CuP₁₀ (No. 2), phosphorus-site selenium (Se_P), crystallographic site 2i, (x, y, z) = (0.25, 0.91, 0.55) / r2SCAN+rVV10 with HSE06 band edges / PL FWHM (300 K, hole capture, initial charge 0) 0.35 eV
Zn₂Ba₃Sb₄ (No. 12) / HSE / theoretical energy band gap 0.00 eV
InRu₂CoSc₄ (No. 166) / r²SCAN (remark: metallic, and in good metals electrons carry most of the heat) / bulk-to-shear modulus ratio 2.71 / longitudinal acoustic velocity 5.11 km/s / v_t 2.54 km/s / average sound velocity 2.85 km/s / characteristic Debye temperature Θ 327 K / amorphous limit of the lattice thermal conductivity 0.84 W/m-K
FeCo₂Se₄ (No. 12) / r²SCAN / worst-axis resistivity scaling figure of merit ρ_0 × λ 94.1 ×10⁻¹⁶ Ω m²
Hf2RuPd (Fm-3m) / r²SCAN / real permittivity ε′ at 633 nm -3.6 / imaginary part of the dielectric function at 633 nm 8.8
MnBi₄Se₇ (No. 8) / r2SCAN+rVV10 / conduction-band density-of-states effective mass 0.51 m_e / effective DOS N_c (T = 300 K) 9.1e+18 cm⁻³ / energy distance to the next-lowest conduction band with the same spin orientation 0.13 eV / effective hole mass 1.3 m_e / hole density-of-states effective mass 1.9 m_e / N_V (300 K) 6.7e+19 cm⁻³
C₅H₈O₇P₂S₂ (No. 15) / r2SCAN+rVV10 / n(O 2p) per atom summed over filled states 4.9 / DOS-weighted average of E − E_VBM over occupied O 2p states -4.79 eV / n(S 3p) per atom summed over filled states 3.8 / DOS-weighted average of E − E_VBM over occupied S 3p states -3.68 eV
ScCrTeO6 (P321), temperature: 300 / HSE / relative contribution of four-phonon processes to the scattering of heat-carrying modes at 300 K, from the Boltzmann transport equation with HSE06 1.7 % / HSE06 BTE mean free path Λ_50 at 50% thermal conductivity accumulation at 300 K 96.6 nm
Cd₂MgAs₂ (No. 142), (112) surface / r2SCAN+rVV10 / surface ionization potential (IP) 4.52 eV
C22H36N4O8 (P-1) / r2SCAN+rVV10 / electron m* at 18° relative to [011̄] 2.7 m_e / m_e* at 18° from b 7.0 m_e
RhCaSb (No. 62) / r²SCAN / reflectance at a wavelength of 450 nm 36 % / reflectance at a wavelength of 550 nm 32 % / reflectance at a wavelength of 633 nm 40 % / reflectance at a wavelength of 650 nm 43 %
InLaS₃ (No. 62) / r²SCAN / electron Fröhlich coupling constant 1.30 / polaron binding energy E_pol (electron) 45 meV / effective mass of the electron polaron 0.73 m_e / hole Fröhlich coupling constant 2.06 / hole polaron binding energy 72 meV
La2RuAuIn (P21/m) / r²SCAN / V/N 25.7 Å³ per atom
Al₂InF₉ (No. 165) / DD-RSH-CAM with spin-orbit coupling / theoretical energy band gap 12.84 eV
Ga₈ZnAg₆ (No. 148) / r²SCAN / real permittivity ε′ at 633 nm -22 / imaginary part of the dielectric function at 633 nm 27
HgMgCd₄Se₄Te₂ (No. 31), periodic 2/2 multilayer / HSE / calculated density 5.618 g/cm3 / ⟨d_NN⟩ 2.680 Å / a 4.440 Å / lattice parameter b 8.861 Å / cell parameter along the c axis 18.72 Å / average distance d_avg from Hg to the 4 nearest atoms 2.753 Å